DFT results

[r²SCAN] Ce1 La2 O5 [P21/m]: conventional cell volume (Z = 2) = 254.2 Å³, volume per atom = 15.89 Å³
[r²SCAN+rVV10] Cs12Ag5BiCuTa5Te20Se4 [F222]: unit-cell volume = 7511 Å³, number of formula units Z = 4
[PBEsol] Ni1 Ru1 [R-3m]: conventional cell volume (hexagonal axes, 6 atoms) = 72.16 Å³
[SevenNet-l3i5 (machine-learned potential)] MgFe2O4 [Cmcm]: unit-cell volume (28 atoms) = 283.5 Å³, volume per atom = 10.12 Å³
[r²SCAN] body-centered cubic tungsten: unit cell volume (2 atoms) = 31.94 Å³, volume per atom = 15.97 Å³
[r²SCAN] Fe1 O2 Tl1 [R3]: unit cell volume (hexagonal axes) = 649.1 Å³, number of atoms in the cell = 36, volume per atom = 18.03 Å³
[EAM (force field)] Al1 Ni3 Pd2 [C2/m]: volume of the conventional unit cell = 161.3 Å³, number of atoms in the cell = 12
[LDA] Mn5 Te6 [R-3]: unit cell volume (hexagonal axes) = 714.6 Å³, number of formula units Z = 3, volume per atom = 21.65 Å³
[r²SCAN+rVV10] F2 Rb2 S2 Zr1 [C2/m]: cell volume = 321.2 Å³, number of atoms in the cell = 14
[PBEsol] Al2 Ga1 In1 S2 Se1 Te1 [Pm]: unit-cell volume = 215.1 Å³, number of atoms in the cell = 8
[PET-OMAD-S (machine-learned potential)] I6 Pb1 Sn1 Tl2 [P4/m]: unit cell volume = 428.3 Å³, number of formula units Z = 1
[r²SCAN] Cr3Si-type triniobium aluminide: conventional cell volume = 139.0 Å³, number of formula units Z = 2
[r²SCAN] Ba2 S5 Y2 [P-1]: unit-cell volume (18 atoms) = 527.0 Å³
[PBEsol] hexagonal Pd2Ge: cell volume (Z = 3) = 132.3 Å³
[r²SCAN] Ge2 Ru2 Th1 [I4/mmm]: cell volume = 182.3 Å³, number of atoms in the cell = 10
[HSE06+D3] C18H10O3NSF5 [P21]: cell volume V = 807.9 Å³, number of atoms in the cell = 76